Simulation summary

Compound, Symmetry, Functional, Result
CsCl-type TiRu, -, CHGNet 0.3.0 (machine-learned potential), unit cell volume 29.37 Å³; number of atoms in the cell 2
TaNb3N4, Pmm2, r2SCAN, unit-cell volume 86.72 Å³; number of atoms in the cell 8; volume per atom 10.84 Å³
Rb2MgHF3, Immm, SevenNet-0 (machine-learned potential), unit cell volume 246.8 Å³; number of atoms in the cell 14; volume per atom 17.63 Å³
TiMoCo₂Si₂, Pmn2₁, PBEsol, unit-cell volume (12 atoms) 149.2 Å³; volume per atom 12.44 Å³
Co₅NiPt₃, P31m, PBEsol, cell volume V 110.8 Å³; number of formula units Z 1
Fr₂NaAgS₂, C2/m, PBEsol, unit cell volume (Z = 2) 408.9 Å³
Nb₂Be₃Si, Fmmm, r2SCAN, conventional cell volume (Z = 8) 583.2 Å³
Bi4PO4I, C2/m, r2SCAN, unit-cell volume 402.3 Å³; number of formula units Z 2
Na₂CaZnF₆, Fm3̄m, PBEsol+D3, unit cell volume (40 atoms) 575.6 Å³
Pt2Al, Cmc21, PBEsol, volume of the conventional unit cell 179.7 Å³; number of formula units Z 4
Zn3HgSe4, Pm, Stillinger-Weber (force field), cell volume V 192.0 Å³; number of formula units Z 1
Co₂Cu₄AgNi, Pmm2, PBEsol, cell volume 93.60 Å³; number of atoms in the cell 8
CrAu5, Cmmm, PET-OMat-S (machine-learned potential), conventional cell volume (Z = 2) 209.6 Å³
Na2MnWO6, Fm-3m, r2SCAN, volume of the unit cell (Z = 4) 427.6 Å³
tetragonal La-4310, -, PET-OMat-S (machine-learned potential), volume of the unit cell (Z = 2) 420.5 Å³
alpha-hafnium metal, -, PBEsol, unit cell volume 43.45 Å³; number of atoms in the cell 2
Mg2Pt9Ru, P4/mmm, r2SCAN+SOC, unit cell volume (Z = 1) 180.5 Å³; volume per atom 15.04 Å³
Au₄PbP₁₀, R3m, PET-MAD-S 1.6 (machine-learned potential), cell volume V (hexagonal axes) 925.6 Å³; number of formula units Z 3; volume per atom 20.57 Å³
Ba₃CaTe₃Se, Amm2, PET-MAD-S 1.6 (machine-learned potential), unit-cell volume 625.0 Å³; number of atoms in the cell 16; volume per atom 39.06 Å³
Ag₂Sb, C2/c, PBEsol, unit-cell volume 236.1 Å³; number of atoms in the cell 12; volume per atom 19.67 Å³
TeSO, P1, r2SCAN+rVV10, volume of the conventional unit cell (Z = 22) 1476 Å³
K3Nb(O2)4, I-42m, r2SCAN+rVV10, unit cell volume (24 atoms) 349.9 Å³
As₂SSeCl₂, P2₁/m, PBE+D3(BJ), volume of the conventional unit cell 274.9 Å³; number of formula units Z 2
C20H13Cl2N3, P-1, r2SCAN+rVV10, cell volume V (76 atoms) 791.9 Å³; volume per atom 10.42 Å³